When In12Sn6Bi in No. 166 is calculated with r²SCAN, the spectral width of the indefinite-permittivity range is 0.00 eV and the ⟨ε2^inter⟩ (800–2500 nm) is 97. When BiSb7Te12 in C2/m is calculated with r2SCAN+rVV10, the bulk modulus B is 31 GPa.